r2SCAN+rVV10 shifted to the HSE06 gap gives AlPSe₃ (space group C2/m) a refractive index at 589 nm for light polarized along c of 2.42, a refractive index at 589 nm for light polarized along b of 2.87 and an index of refraction for 589 nm light polarized perpendicular to the bc-plane of 2.93.
r²SCAN gives Zr₂SnC MAX phase (space group P6₃/mmc) an intrinsic resistivity at 300 K of 17.1 μΩ cm.
r2SCAN+rVV10 with HSE06 band edges gives the interface between Ta(110) and KCl(110) an electron Schottky barrier of 1.42 eV.
r2SCAN+rVV10 shifted to the HSE06 gap predicts that SrYCuTe₃ (space group Cmcm) has a computed absorption onset energy minus bandgap of 0.65 eV, a direct absorption onset at α = 10 μm⁻¹ of 2.89 eV, a direct absorption coefficient at 589 nm of 2.1 per μm and an ideal solar cell efficiency for a 0.5 μm thick absorber with direct absorption only of 17.1 %.